| Compound | Space group | Functional | Result |
|---|---|---|---|
| CuSb(PO4)2 | P21/m | r2SCAN meta-GGA | EFG tensor eigenvalue V_zz for Cu 11.9 ×10²¹ V/m²; Cu quadrupolar asymmetry parameter η_Q 0.97; absolute value of eQV_zz/h at the copper nucleus 63.2 MHz; highest Cu NQR frequency 36.2 MHz; EFG tensor eigenvalue V_zz for Sb 4.89 ×10²¹ V/m²; Sb quadrupolar asymmetry parameter η_Q 0.19 |
| CaAg2Al | Pnma | r2SCAN meta-GGA | EFG tensor eigenvalue V_zz for Al 1.88 ×10²¹ V/m²; Al quadrupolar asymmetry parameter η_Q 0.10; absolute value of eQV_zz/h at the aluminum nucleus 6.65 MHz; highest Al NQR frequency 1.99 MHz |